Crystal	Space group	Theory	Largest single-site spin moment (m$_{max}$) [μ_B]
GdAgTe$_2$	No. 113	MS0	6.861